Simulation summary

1. L12 HfPt3: r²SCAN colour CIELAB (L*) 79, colour CIELAB (a*) 8, colour CIELAB (b*) -2, colour CIELAB (C*) 9
2. VSb2Se4 in C2/m, evaluated at temperature T = 300 K: r²SCAN+rVV10 median speed (heat carriers along the worst direction) 0.80 km/s, median lifetime (heat carriers along the worst direction) 21 ps
3. Sc4GaTe3 in P2/c: r²SCAN calculated band gap 0.0 eV
4. Ca2Au4Zn3Sn in P-4m2: r²SCAN nearest neighbours (Au–Zn) 2.48 Å, nearest neighbours (Au–Sn) 2.73 Å, nearest neighbours (Ca–Au) 3.30 Å
5. Hf4GaSi in P4/mcc: r²SCAN electrons per atom (filled shells, Hf 5d) 3.0, band centre from the Fermi level (filled shells, Hf 5d) -1.41 eV, electrons per atom (filled shells, Ga 4s) 1.0, band centre from the Fermi level (filled shells, Ga 4s) -6.62 eV, electrons per atom (filled shells, Ga 4p) 2.5, band centre from the Fermi level (filled shells, Ga 4p) -2.42 eV
6. C30H22N6 in P-1: r²SCAN+rVV10 energy above hull 263 meV/atom, cohesive energy 5.28 eV/atom, density 1.34 g/cm³
7. CuPd2F6 in C2/c: r²SCAN+U+rVV10 energy above hull 173 meV/atom, density 5.40 g/cm³
8. Sr2Ca2Sb2O in I4/mmm: r²SCAN+rVV10 hole mass (in the ab plane) 0.27 m_e, hole mass (along c) 3.0 m_e